DFT results

We ran r2SCAN+SOC on monoclinic SrAg2SnSe2S2 (C2, #5) (remark: The undoped crystal's own electrons and holes change the coefficient by 10 μV/K or more up to 10¹⁸ per cm³ at 600 K and up to 10¹⁹ at 900 K, and the second set's often at heavier doping and lower temperature too. Those values hang on the gap, and on giving electrons and holes the same relaxation time. r2SCAN usually makes a gap too narrow. HSE06 gives these bands a gap of 0.83 eV) and found that its 300 K conductivity-to-relaxation-time ratio (undoped) is 0.00075 ×10¹⁸ per Ω m s, its 600 K conductivity-to-relaxation-time ratio (undoped) is 0.072 ×10¹⁸ per Ω m s and its 900 K conductivity-to-relaxation-time ratio (undoped) is 0.41 ×10¹⁸ per Ω m s. We ran r2SCAN+SOC on monoclinic HfZrTiPd4As4 (Pm, #6) (remark: The undoped crystal's own electrons and holes change the coefficient by 10 μV/K or more up to 10²⁰ per cm³ at 300 K, up to 10²¹ at 600 K and up to 10²¹ at 900 K, and the second set's often at heavier doping and lower temperature too. Those values hang on the overlap, and on giving electrons and holes the same relaxation time. r2SCAN can close a real gap. HSE06 gives these bands no gap) and found that its undoped electrical conductivity over relaxation time along the best-conducting direction at 300 K is 20 ×10¹⁸ per Ω m s, its undoped electrical conductivity over relaxation time along the best-conducting direction at 600 K is 23 ×10¹⁸ per Ω m s, its undoped electrical conductivity over relaxation time along the best-conducting direction at 900 K is 28 ×10¹⁸ per Ω m s, its second-highest principal conductivity over scattering time at 300 K without doping is 13 ×10¹⁸ per Ω m s, its second-highest principal conductivity over scattering time at 600 K without doping is 17 ×10¹⁸ per Ω m s and its second-highest principal conductivity over scattering time at 900 K without doping is 20 ×10¹⁸ per Ω m s. We ran HSE06+SOC on orthorhombic BaCuScTe3 (Cmcm, #63) and found that its intrinsic a-axis conductivity normalised by the relaxation time τ at 300 K is 1.6e-05 ×10¹⁸ per Ω m s, its intrinsic a-axis conductivity normalised by the relaxation time τ at 600 K is 0.014 ×10¹⁸ per Ω m s, its intrinsic a-axis conductivity normalised by the relaxation time τ at 900 K is 0.18 ×10¹⁸ per Ω m s, its undoped conductivity σ along lattice vector b divided by scattering time τ at 300 K is 5.1e-06 ×10¹⁸ per Ω m s, its undoped conductivity σ along lattice vector b divided by scattering time τ at 600 K is 0.0048 ×10¹⁸ per Ω m s and its undoped conductivity σ along lattice vector b divided by scattering time τ at 900 K is 0.063 ×10¹⁸ per Ω m s. We ran HSE06+SOC on wurtz-stannite AgCd2GaSe4 and found that its 900 K conductivity-to-relaxation-time ratio (undoped) is 0.00052 ×10¹⁸ per Ω m s. We ran HSE06+SOC on tetragonal Ba2HfTe2S2 (I4/mmm, #139) and found that its 300 K conductivity-to-relaxation-time ratio (undoped) is 3.9e-05 ×10¹⁸ per Ω m s, its 600 K conductivity-to-relaxation-time ratio (undoped) is 0.022 ×10¹⁸ per Ω m s and its 900 K conductivity-to-relaxation-time ratio (undoped) is 0.23 ×10¹⁸ per Ω m s. We ran r2SCAN+SOC on tetragonal MgCdSi2As4 (I-4, #82) and found that its intrinsic a-axis conductivity normalised by the relaxation time τ at 900 K is 0.00051 ×10¹⁸ per Ω m s and its undoped conductivity σ along lattice vector c divided by scattering time τ at 900 K is 0.00043 ×10¹⁸ per Ω m s. We ran r2SCAN+SOC on tetragonal ZnSnP2 (P-4m2, #115) (remark: The undoped crystal's own electrons and holes change the coefficient by 10 μV/K or more up to 10¹⁸ per cm³ at 900 K, and the second set's often at heavier doping and lower temperature too. Those values hang on the gap, and on giving electrons and holes the same relaxation time. r2SCAN usually makes a gap too narrow. HSE06 gives these bands a gap of 1.27 eV) and found that its 600 K conductivity-to-relaxation-time ratio (undoped) is 0.0017 ×10¹⁸ per Ω m s and its 900 K conductivity-to-relaxation-time ratio (undoped) is 0.051 ×10¹⁸ per Ω m s. When SiAsSe3 (R-3) is calculated with HSE06+SOC, the intrinsic a-axis conductivity normalised by the relaxation time τ at 900 K is 0.00021 ×10¹⁸ per Ω m s and the undoped conductivity σ along lattice vector c divided by scattering time τ at 900 K is 0.00035 ×10¹⁸ per Ω m s.